DFT results

We ran HSEsol on In32PoSe32S15 (Imm2, no. 44) and found that its formation enthalpy is -0.60 eV/atom.
We ran r2SCAN on Zr3NiIr2ZnIn2 (Amm2, no. 38) and found that its elastic constant C44 is 65.6 GPa, its elastic constant C55 is 91.4 GPa and its elastic constant C66 is 82.2 GPa.
When a promethium atom occupying a germanium lattice site (Pm_Ge) in BeGeP2 (I-42d, no. 122) is calculated with r²SCAN with HSE06 band edges, the PL FWHM (300 K, electron capture, initial charge 0) is 0.33 eV.
We ran HSE06+SOC on electrons as charge carriers in C16H20FeN14S2 (P-1, no. 2) (remark: The electrons are so heavy that they may hop rather than move in bands, which the calculation assumes) and found that its S at carrier concentration 1e+18 cm⁻³ and T = 300 K is -718 μV/K, its S at carrier concentration 1e+19 cm⁻³ and T = 300 K is -520 μV/K, its S at carrier concentration 1e+20 cm⁻³ and T = 300 K is -320 μV/K and its S at carrier concentration 1e+21 cm⁻³ and T = 300 K is -108 μV/K.
When Na3Li3MnI8 (R-3m) is calculated with r²SCAN+U+rVV10 shifted to the HSE06 gap, the n(E ⊥ c) at 589 nm is 2.00 and the c-axis refractive index at 589 nm is 1.99.
When ZnMnCr4Te8 (F-43m, no. 216) (at a temperature of 300 K) is calculated with r²SCAN+rVV10, the median free path of the heat carriers is 130 nm, the median group velocity of heat-carrying phonons is 1.9 km/s and the thermal-conductivity-weighted median phonon lifetime is 61 ps.
When ZnMnCl4 (P21/c, no. 14) is calculated with r²SCAN+U+rVV10, the theoretical band gap is 4.37 eV.
When NaTlNiCl6 (P-31c, no. 163) is calculated with r²SCAN+U+rVV10 shifted to the HSE06 gap, the direct absorption edge (α = 1 μm⁻¹) is 3.69 eV, the theoretical excess of the optical onset over the energy gap is 0.18 eV, the direct absorption edge (α = 10 μm⁻¹) is 3.85 eV, the direct absorption coefficient at 589 nm is 0.00 per μm and the theoretical maximum power conversion efficiency of a 0.5 μm thick solar cell from direct absorption is 0.7 %.
We ran r²SCAN+rVV10 on C12H10O4PbS2 (C2/c, no. 15) and found that its conduction-band effective mass along the [101] axis is 2.1 mₑ, its electron effective mass along [010] is 4.0 mₑ and its electron effective mass along a direction 9° from [10−1] is 21 mₑ.
When AgInTe2 (silver indium ditelluride) (Pmn21, no. 31) is calculated with r2SCAN, the formation enthalpy is -0.32 eV/atom. Measurements on AgInTe2 (I-42d) find a formation enthalpy of -123 kJ/mol.
We ran HSE06 on a (010)-oriented Na2Mn(NH2)4 surface (P21/c, no. 14) (a half-occupied layer of H termination above H, H, N, H, N, Na, H, Mn, N, NaH, H, N, H, H, N, H, NaH, N, Mn, H, Na, N, H, N, H, H, 2 H and H, from the bulk band edges) and found that its E_vac − E_VBM is 4.32 eV.
When the junction between Mg0.3125Cd0.125Zn0.5625O and ZnO grown on GaN(0001) is calculated with HSE06+SOC, the Ec(second layer) - Ec(first layer) is -0.080 eV, the theoretical bandgap of the first layer is 2.659 eV and the theoretical bandgap of the second layer is 2.459 eV.